TaMo3S5Te3 (Pm) by MS-B86bl => average DOS within approximately ±0.4 eV of the Fermi level 0.355 states/eV per atom
C24H32FeN8O4 (P-1) by r2SCAN+rVV10 => elastic constant C11 47.8 GPa, elastic constant C12 5.1 GPa, elastic constant C13 38.0 GPa, elastic constant C22 25.5 GPa, elastic constant C23 3.4 GPa, elastic constant C33 59.1 GPa
PaBa2O4 (010) (Pbam) by r²SCAN => E_surf 0.76 J/m²
IrRbS2 (R3m) by r²SCAN => softest optical mode frequency at q = 0 (negative if unstable) 78.37 cm-1, lattice thermal conductivity (κxx + κyy + κzz)/3 at 300 K 15.04 W m-1 K-1, 300 K lattice thermal conductivity (LTC) transverse to the c axis 20.53 W m-1 K-1, c-axis lattice thermal conductivity at 300 K 4.047 W m-1 K-1, mean phonon thermal conductivity κph at 300 K, excluding phonon-isotope scattering 15.67 W m-1 K-1